Simulation summary

Ca2Rh5B2Sb in P4/mbm; r²SCAN; mean Bader charge (Ca): 1.32 e; mean Bader charge (Rh): -0.52 e; mean Bader charge (B): -0.11 e; mean Bader charge (Sb): 0.17 e
C7H16ClN3SSn in P-1; r2SCAN+rVV10; mean Bader charge (N): -1.02 e; mean Bader charge (H): 0.07 e; mean Bader charge (Sn): 1.77 e; mean Bader charge (C): 0.17 e; mean Bader charge (S): -0.38 e; mean Bader charge (Cl): -0.71 e
Ca2IrSi in R3m; r2SCAN+rVV10; mean Bader charge (Ca): 1.05 e; mean Bader charge (Ir): -2.69 e; mean Bader charge (Si): 0.60 e
monoclinic B<sub>4</sub>Mg<sub>10</sub>O<sub>20</sub>SnTi in C2/m, No. 12; r²SCAN; mean Bader charge (Mg): 1.76 e; mean Bader charge (Ti): 2.35 e; mean Bader charge (Sn): 2.54 e; mean Bader charge (B): 2.41 e; mean Bader charge (O): -1.61 e
rhombohedral As<sub>3</sub>Ni<sub>2</sub> in R-3c, No. 167; r²SCAN; mean Bader charge (Ni): 0.09 e; mean Bader charge (As): -0.06 e
monoclinic CaCsO<sub>4</sub>P in P2<sub>1</sub>/m, No. 11; r²SCAN; mean Bader charge (Cs): 0.89 e; mean Bader charge (Ca): 1.63 e; mean Bader charge (P): 3.84 e; mean Bader charge (O): -1.59 e
monoclinic BaBe<sub>2</sub>F<sub>8</sub>Hg in C2/m, No. 12; r²SCAN; mean Bader charge (Ba): 1.77 e; mean Bader charge (Hg): 1.41 e; mean Bader charge (Be): 1.78 e; mean Bader charge (F): -0.84 e
LaBiGeO5 in Pbca; r²SCAN; mean Bader charge (La): 2.23 e; mean Bader charge (Bi): 1.95 e; mean Bader charge (Ge): 2.44 e; mean Bader charge (O): -1.32 e
YAlTiO5 in Pbam; r²SCAN; mean Bader charge (Y): 2.28 e; mean Bader charge (Al): 2.59 e; mean Bader charge (Ti): 2.30 e; mean Bader charge (O): -1.43 e
orthorhombic InS<sub>5</sub>SbSr<sub>2</sub> in Cmc2<sub>1</sub>, No. 36; r2SCAN+rVV10; mean Bader charge (Sr): 1.56 e; mean Bader charge (In): 1.29 e; mean Bader charge (Sb): 1.26 e; mean Bader charge (S): -1.13 e
YMg9Au3 in C2/m; r²SCAN; mean Bader charge (Y): 1.40 e; mean Bader charge (Mg): 1.18 e; mean Bader charge (Au): -3.94 e
orthorhombic Au<sub>8</sub>In<sub>2</sub>Zn in Immm, No. 71; r²SCAN; mean Bader charge (Au): -0.31 e; mean Bader charge (Zn): 0.69 e; mean Bader charge (In): 0.91 e
hexagonal BiNi<sub>2</sub>Te<sub>2</sub> in P6<sub>3</sub>/mmc, No. 194; r2SCAN+rVV10; mean Bader charge (Bi): 0.40 e; mean Bader charge (Ni): -0.07 e; mean Bader charge (Te): -0.13 e
La2Ir2Te in P63/mmc; r2SCAN+rVV10; mean Bader charge (La): 1.65 e; mean Bader charge (Ir): -1.03 e; mean Bader charge (Te): -1.26 e
monoclinic C<sub>10</sub>H<sub>14</sub>O<sub>3</sub>S<sub>2</sub> in P2<sub>1</sub>, No. 4; r2SCAN+rVV10; mean Bader charge (C): 0.05 e; mean Bader charge (H): 0.14 e; mean Bader charge (O): -1.22 e; mean Bader charge (S): 0.61 e
tetragonal CuGa<sub>4</sub>Pt<sub>3</sub>Sr<sub>2</sub> in P-4m2, No. 115; r²SCAN; mean Bader charge (Sr): 1.43 e; mean Bader charge (Pt): -1.37 e; mean Bader charge (Cu): -0.24 e; mean Bader charge (Ga): 0.37 e